Computed values

| Compound | Space group | Case | Functional | Result | experiment |
|---|---|---|---|---|---|
| A15 Ta3Sb | - | - | DFT-PBE | density of states within about 0.2 eV of the Fermi energy 0.369 states/eV per atom | - |
| cubic columbium carbide | - | - | DFT-PBEsol | density of states within about 0.2 eV of the Fermi energy 0.361 states/eV per atom; average Fermi velocity 8.210 10⁵ m/s; Hill shear modulus 213.9 GPa; modulus of elasticity (Hill average) 525.5 GPa; elastic stiffness c11 720.0 GPa; elastic stiffness c12 123.5 GPa | shear modulus = 167 GPa (average shear modulus), Young's modulus = 580 GPa, C11 = 620 GPa (rock salt, single crystal), C12 = 200 GPa (rock salt, single crystal) |
| TiAl3-type NbGa3 | - | (100) slab, 3.8 Å thick film | DFT-PBE | density of states within about 0.2 eV of the Fermi energy 0.888 states/eV per atom | - |
| ZrMoSe3Te | P3m1 | -2.4% biaxial strain in the (0001) plane | DFT (LDA) | density of states within about 0.2 eV of the Fermi energy 0.549 states/eV per atom | - |
| trigonal AgIn | P-3m1 | - | BLYP | density of states within about 0.2 eV of the Fermi energy 0.345 states/eV per atom; average Fermi velocity 9.986 10⁵ m/s | - |
| TaIrCu2 | P4/mmm | - | DFT-PBE | density of states within about 0.2 eV of the Fermi energy 0.946 states/eV per atom; average Fermi velocity 3.477 10⁵ m/s | - |
| trigonal AgAl | P-3m1 | - | DFT-PBEsol | density of states within about 0.2 eV of the Fermi energy 0.303 states/eV per atom; Hill shear modulus 25.21 GPa; modulus of elasticity (Hill average) 69.85 GPa; elastic stiffness c11 142.6 GPa; elastic stiffness c12 80.05 GPa; elastic stiffness c13 77.25 GPa | - |
| hcp zinc metal | - | - | DFT-PBEsol | density of states within about 0.2 eV of the Fermi energy 0.195 states/eV per atom | - |
| δ-vanadium(III) nitride | - | - | PW91 | density of states within about 0.2 eV of the Fermi energy 0.871 states/eV per atom; average Fermi velocity 4.253 10⁵ m/s; ΔE relative to the WC-type structure 181.3 meV atom⁻¹ | - |
| B2 ZrRu | - | - | AM05 | density of states within about 0.2 eV of the Fermi energy 0.303 states/eV per atom; average Fermi velocity 6.975 10⁵ m/s | - |
| L12 Pt3In | Pm-3m | - | WC | density of states within about 0.2 eV of the Fermi energy 0.756 states/eV per atom; average Fermi velocity 3.917 10⁵ m/s; Hill shear modulus 70.80 GPa; modulus of elasticity (Hill average) 191.7 GPa; elastic stiffness c11 283.5 GPa; elastic stiffness c12 185.3 GPa | - |
| fluorite-type cobalt disilicide | - | under uniaxial strain of +1% in the [110] direction | DFT-r2SCAN | density of states within about 0.2 eV of the Fermi energy 0.323 states/eV per atom; average Fermi velocity 7.811 10⁵ m/s; E_strain 0.884 meV atom⁻¹; uniaxial stress σ (positive in tension) 2.323 GPa | - |